{"compound": "KF (potassium fluoride)", "space_group": "Fm3̄m", "method": "PET-OMAD-S+D3(BJ) (machine-learned potential)", "volume of the conventional unit cell [Å³]": 143.0, "number of atoms in the cell": 8}
{"compound": "SrAl₂PbO₆", "space_group": "P4/mmm", "method": "PBE", "unit cell volume (10 atoms) [Å³]": 111.7}
{"compound": "GaS (gallium(II) sulfide)", "space_group": "R3m", "method": "PBE+D3(BJ)", "unit-cell volume (hexagonal axes, 12 atoms) [Å³]": 256.7, "volume per atom [Å³]": 21.39}
{"compound": "MnAu6Ga", "space_group": "C2/m", "method": "r²SCAN", "cell volume V (Z = 2) [Å³]": 274.7}
{"compound": "Ga₂AlP₃", "space_group": "I4̄m2", "method": "PET-OMat-S (machine-learned potential)", "volume of the unit cell (12 atoms) [Å³]": 250.5}
{"compound": "normal spinel magnesium gallate", "method": "GFN1-xTB (tight binding)", "unit cell volume (56 atoms) [Å³]": 617.5}
{"compound": "CuAsF₅", "space_group": "P2₁", "method": "r2SCAN+rVV10", "volume of the conventional unit cell [Å³]": 948.5, "number of formula units Z": 10}
{"compound": "Ni₇Pt", "space_group": "Fm3̄m", "method": "MACE-MPA-0 (machine-learned potential)", "volume of the unit cell [Å³]": 371.9, "number of formula units Z": 4}
{"compound": "RbLiCuSe2", "space_group": "I-4m2", "method": "SevenNet-0 (machine-learned potential)", "volume of the unit cell (Z = 2) [Å³]": 240.0, "volume per atom [Å³]": 24.00}
{"compound": "TaSi2CGe2", "space_group": "Imm2", "method": "PBE", "unit cell volume [Å³]": 217.0, "number of atoms in the cell": 12}
{"compound": "GaAlP2", "space_group": "R3m", "method": "GFN1-xTB (tight binding)", "conventional cell volume (hexagonal axes) [Å³]": 262.9, "number of atoms in the cell": 12, "volume per atom [Å³]": 21.91}
{"compound": "C₃₂H₂₆P₂O₄", "space_group": "P1̄", "method": "HSE06+D3(BJ)", "unit cell volume (Z = 1) [Å³]": 611.0, "volume per atom [Å³]": 9.547}
{"compound": "δ-Pd2Al3", "space_group": "P-3m1", "method": "r2SCAN+rVV10", "volume of the unit cell (5 atoms) [Å³]": 79.00}
{"compound": "half-Heusler UPtSn", "method": "r²SCAN", "conventional cell volume (Z = 4) [Å³]": 296.0}
{"compound": "Sr2MgS3", "space_group": "P-3m1", "method": "HSE06", "cell volume (6 atoms) [Å³]": 143.4}
{"compound": "LaScAl₂O₆", "space_group": "P3̄m1", "method": "MACE-MPA-0+D3(BJ) (machine-learned potential)", "cell volume V (10 atoms) [Å³]": 117.5}
{"compound": "CaIrGe₂", "space_group": "Cmcm", "method": "rev-vdW-DF2", "unit cell volume [Å³]": 302.6, "number of atoms in the cell": 16}
{"compound": "WTaTiC₃", "space_group": "P6̄", "method": "r2SCAN+rVV10", "cell volume V (Z = 1) [Å³]": 65.33}
{"compound": "TiMo", "space_group": "Pm-3m", "method": "PBE", "conventional cell volume (Z = 1) [Å³]": 31.68}
{"compound": "CdHgSSe", "space_group": "P3m1", "method": "r²SCAN", "unit cell volume [Å³]": 110.2, "number of formula units Z": 1}
{"compound": "Sc₅Bi", "space_group": "Cmmm", "method": "r²SCAN", "unit cell volume (Z = 2) [Å³]": 292.2}
{"compound": "Zn₃TeSe₂", "space_group": "Cc", "method": "r2SCAN+rVV10", "volume of the conventional unit cell [Å³]": 581.5, "number of atoms in the cell": 24}
{"compound": "PdNiSi", "space_group": "P4/nmm", "method": "r²SCAN", "unit cell volume [Å³]": 75.50, "number of formula units Z": 2, "volume per atom [Å³]": 12.58}
{"compound": "N", "space_group": "P42/mnm", "method": "rev-vdW-DF2", "remark": "doubtful: two programs disagree under rev-vdW-DF2", "volume of the conventional unit cell [Å³]": 84.03, "number of atoms in the cell": 4}